First-principles data

Ta3In [P4/mmm] by r2SCAN meta-GGA => Drude plasma frequency 3.85 eV, rms band velocity at the Fermi level 4.69 ×10⁵ m/s, product of electrical resistivity ρ and carrier mean free path λ 16.8 ×10⁻¹⁶ Ω m², lowest free-carrier plasma energy 3.05 eV, maximum Drude plasma frequency 4.19 eV, resistivity × MFP along the best axis 14.3 ×10⁻¹⁶ Ω m²
Y2PdGeSi [C2/m, #12] by r2SCAN meta-GGA => Drude plasma frequency 2.66 eV, rms band velocity at the Fermi level 3.92 ×10⁵ m/s, product of electrical resistivity ρ and carrier mean free path λ 29.3 ×10⁻¹⁶ Ω m², lowest free-carrier plasma energy 2.10 eV, maximum Drude plasma frequency 2.97 eV, resistivity × MFP along the best axis 24.0 ×10⁻¹⁶ Ω m²
intermetallic TiTa3Ir4 [P4/mmm, #123] by r2SCAN meta-GGA => Drude plasma frequency 6.00 eV, rms band velocity at the Fermi level 5.71 ×10⁵ m/s, product of electrical resistivity ρ and carrier mean free path λ 8.50 ×10⁻¹⁶ Ω m², lowest free-carrier plasma energy 4.73 eV, maximum Drude plasma frequency 6.54 eV, resistivity × MFP along the best axis 7.05 ×10⁻¹⁶ Ω m²
intermetallic SrPdZn [Pnma, #62] by r2SCAN meta-GGA => Drude plasma frequency 4.19 eV, rms band velocity at the Fermi level 6.38 ×10⁵ m/s, product of electrical resistivity ρ and carrier mean free path λ 18.8 ×10⁻¹⁶ Ω m², lowest free-carrier plasma energy 3.87 eV, maximum Drude plasma frequency 4.65 eV, resistivity × MFP along the best axis 15.5 ×10⁻¹⁶ Ω m²
strontium manganese platinum silicide (Sr2MnPt4Si3) [P-4m2, #115] by r2SCAN meta-GGA => Drude plasma frequency 3.23 eV, rms band velocity at the Fermi level 4.52 ×10⁵ m/s, product of electrical resistivity ρ and carrier mean free path λ 23.2 ×10⁻¹⁶ Ω m², lowest free-carrier plasma energy 1.21 eV, maximum Drude plasma frequency 3.87 eV, resistivity × MFP along the best axis 16.6 ×10⁻¹⁶ Ω m²
intermetallic La6NiRh2 [P2_1/c, #14] by r2SCAN meta-GGA => Drude plasma frequency 1.90 eV, rms band velocity at the Fermi level 1.99 ×10⁵ m/s, product of electrical resistivity ρ and carrier mean free path λ 29.3 ×10⁻¹⁶ Ω m², lowest free-carrier plasma energy 1.88 eV, maximum Drude plasma frequency 1.95 eV, resistivity × MFP along the best axis 27.7 ×10⁻¹⁶ Ω m²
La2Pd5Cu2In [P4/mbm] by r2SCAN meta-GGA => Drude plasma frequency 2.91 eV, rms band velocity at the Fermi level 4.42 ×10⁵ m/s, product of electrical resistivity ρ and carrier mean free path λ 28.4 ×10⁻¹⁶ Ω m², lowest free-carrier plasma energy 2.67 eV, maximum Drude plasma frequency 3.33 eV, resistivity × MFP along the best axis 22.3 ×10⁻¹⁶ Ω m²
Sr2Mg3Au2 [C2/m] by r2SCAN meta-GGA => Drude plasma frequency 4.23 eV, rms band velocity at the Fermi level 6.40 ×10⁵ m/s, product of electrical resistivity ρ and carrier mean free path λ 19.1 ×10⁻¹⁶ Ω m², lowest free-carrier plasma energy 3.38 eV, maximum Drude plasma frequency 5.05 eV, resistivity × MFP along the best axis 14.4 ×10⁻¹⁶ Ω m²